Computed values

compound	space group	system	theory	result
trigonal CaAl2C2	P-3m1	neutral point defect Vac(Al), Al-rich conditions	r²SCAN	formation energy before relaxation 6.07 eV
orthorhombic Sc2ZnIn5	Amm2	-	r²SCAN	scandium 3d density of states at the Fermi energy per eV per scandium atom 0.76; zinc 3d density of states at the Fermi energy per eV per zinc atom 0.008; indium 5s density of states at the Fermi energy per eV per indium atom 0.068; indium 5p density of states at the Fermi energy per eV per indium atom 0.23